At the DFT (r2SCAN) level, In3Ga8Al3 (space group Immm) shows an electrons per atom (filled shells, In 5s) of 1.3, a band centre from the Fermi level (filled shells, In 5s) of -4.21 eV, an electrons per atom (filled shells, In 5p) of 1.5, a band centre from the Fermi level (filled shells, In 5p) of -4.30 eV, an electrons per atom (filled shells, Ga 4s) of 1.2 and a band centre from the Fermi level (filled shells, Ga 4s) of -5.84 eV.
According to r2SCAN+U, CsSn2VF8 (space group P-1) has an electrons per atom (filled shells, V 3d) of 2.9, a band centre from the valence band top (filled shells, V 3d) of -2.18 eV, an electrons per atom (filled shells, F 2p) of 5.6 and a band centre from the valence band top (filled shells, F 2p) of -4.48 eV.
According to DFT (r2SCAN), Cs2PtU3O12 (space group R-3m) has an electrons per atom (filled shells, Cs 5p) of 5.9, a band centre from the valence band top (filled shells, Cs 5p) of -7.24 eV, an electrons per atom (filled shells, Pt 5d) of 7.4, a band centre from the valence band top (filled shells, Pt 5d) of -3.66 eV, an electrons per atom (filled shells, U 6d) of 1.7 and a band centre from the valence band top (filled shells, U 6d) of -3.76 eV.
At the DFT (r2SCAN) level, YMg4Ag (space group Pmma) shows an electrons per atom (filled shells, Y 4d) of 2.6, a band centre from the Fermi level (filled shells, Y 4d) of -1.18 eV, an electrons per atom (filled shells, Ag 4d) of 9.9 and a band centre from the Fermi level (filled shells, Ag 4d) of -5.63 eV.